DFT results

Calculations on Mg6AgIn3 [P21/m] with r2SCAN yield a shear modulus of 19 GPa and a modulus of elasticity in tension of 49 GPa. Calculations on perovskite strontium hafnium sulfide [Pnma] with r2SCAN yield a shear modulus of 43.3 GPa, a modulus of elasticity in tension of 110 GPa, a transverse contraction ratio of 0.27, a D_calc of 5.17 g cm⁻³, a bulk modulus of 78.1 GPa and a Ranganathan–Ostoja-Starzewski anisotropy index of 0.31. Calculations on triclinic Ca3Co16MnO32 [P1] with r²SCAN+U yield a shear modulus of 57 GPa and a modulus of elasticity in tension of 144 GPa. Calculations on orthorhombic La5Y3 [Pmmm] with r2SCAN yield a shear modulus of 18.1 GPa, a modulus of elasticity in tension of 44.6 GPa, a transverse contraction ratio of 0.23, a D_calc of 5.49 g cm⁻³, a bulk modulus of 27.5 GPa and a Ranganathan–Ostoja-Starzewski anisotropy index of 0.93. With r²SCAN+rVV10, we obtain for orthorhombic CdO2Rb2 [Pbcn] a shear modulus of 14 GPa and a modulus of elasticity in tension of 38 GPa. Calculations on hexagonal Al3NiSi2Ti3 [P-62m] with r2SCAN yield a shear modulus of 80.1 GPa, a modulus of elasticity in tension of 202 GPa, a transverse contraction ratio of 0.26, a D_calc of 4.31 g cm⁻³, a bulk modulus of 142 GPa and a Ranganathan–Ostoja-Starzewski anisotropy index of 0.53. Calculations on hexagonal BCo3FeY [P6/mmm] with r2SCAN yield a shear modulus of 45.8 GPa, a modulus of elasticity in tension of 126 GPa, a transverse contraction ratio of 0.37, a D_calc of 7.31 g cm⁻³, a bulk modulus of 161 GPa and a Ranganathan–Ostoja-Starzewski anisotropy index of 4.0. With r2SCAN, we obtain for CoMn2Se4 [C2/m] a shear modulus of 30.5 GPa, a modulus of elasticity in tension of 80.3 GPa, a transverse contraction ratio of 0.32, a D_calc of 6.10 g cm⁻³, a bulk modulus of 73.0 GPa and a Ranganathan–Ostoja-Starzewski anisotropy index of 0.14.